Calculations on PtBaGe3 (I4mm) with r2SCAN meta-GGA yield a colour CIELAB (L*) of 76, a colour CIELAB (a*) of 2, a colour CIELAB (b*) of -2 and a colour CIELAB (C*) of 3.
Calculations on Pd2SrBa2 (Immm) with r2SCAN meta-GGA yield a colour CIELAB (L*) of 70, a colour CIELAB (a*) of 3, a colour CIELAB (b*) of -3 and a colour CIELAB (C*) of 4.
Calculations on InCu2Sr5 (I4/mcm) with r2SCAN meta-GGA yield a colour CIELAB (L*) of 82, a colour CIELAB (a*) of -4, a colour CIELAB (b*) of 7 and a colour CIELAB (C*) of 8.
Calculations on SnY6Sb5 (C2/m) with r²SCAN+rVV10 yield a colour CIELAB (L*) of 65, a colour CIELAB (a*) of 1, a colour CIELAB (b*) of -3 and a colour CIELAB (C*) of 4.
Calculations on Ag3TeSe (R32) with r2SCAN meta-GGA yield a colour CIELAB (L*) of 65, a colour CIELAB (a*) of 5, a colour CIELAB (b*) of 9 and a colour CIELAB (C*) of 11.
Calculations on Ga3LaGe (Cmcm) with r2SCAN meta-GGA yield a colour CIELAB (L*) of 84, a colour CIELAB (a*) of 1, a colour CIELAB (b*) of -1 and a colour CIELAB (C*) of 1.
Calculations on GaPtMgCa (Amm2) with r2SCAN meta-GGA yield a colour CIELAB (L*) of 76, a colour CIELAB (a*) of 7, a colour CIELAB (b*) of 0.00 and a colour CIELAB (C*) of 7.
With r2SCAN meta-GGA, we obtain for GaInAu2Sr (P4/nmm) a colour CIELAB (L*) of 87, a colour CIELAB (a*) of -1, a colour CIELAB (b*) of 4 and a colour CIELAB (C*) of 4.
With r2SCAN meta-GGA, we obtain for In8NiY2 (P4/mmm) a colour CIELAB (L*) of 85, a colour CIELAB (a*) of -1, a colour CIELAB (b*) of 1 and a colour CIELAB (C*) of 2.
With r2SCAN meta-GGA, we obtain for AgCuCaGe2 (I-4m2) a colour CIELAB (L*) of 69, a colour CIELAB (a*) of -1, a colour CIELAB (b*) of -4 and a colour CIELAB (C*) of 4.
Calculations on Ba3SrGa3 (P63/mmc) with r2SCAN meta-GGA yield a colour CIELAB (L*) of 76, a colour CIELAB (a*) of 0.00, a colour CIELAB (b*) of -1 and a colour CIELAB (C*) of 1.
Calculations on ZrCl3 (zirconium trichloride) (P63/mcm) with r²SCAN+rVV10 yield a colour CIELAB (L*) of 61, a colour CIELAB (a*) of 1, a colour CIELAB (b*) of 44 and a colour CIELAB (C*) of 44.
With r2SCAN meta-GGA, we obtain for Ir8Rh2V (C2/m) a colour CIELAB (L*) of 89, a colour CIELAB (a*) of 0.00, a colour CIELAB (b*) of 1 and a colour CIELAB (C*) of 1.
Calculations on Sn2Mn2Sc (I4/mmm) with r2SCAN meta-GGA yield a colour CIELAB (L*) of 75, a colour CIELAB (a*) of 0.00, a colour CIELAB (b*) of 3 and a colour CIELAB (C*) of 3.
With r2SCAN meta-GGA, we obtain for Ca2CuZn (P4/mmm) a colour CIELAB (L*) of 75, a colour CIELAB (a*) of 10, a colour CIELAB (b*) of 8 and a colour CIELAB (C*) of 13.
Calculations on Ga6IrMg2 (P-3m1) with r2SCAN meta-GGA yield a colour CIELAB (L*) of 82, a colour CIELAB (a*) of -1, a colour CIELAB (b*) of 4 and a colour CIELAB (C*) of 4.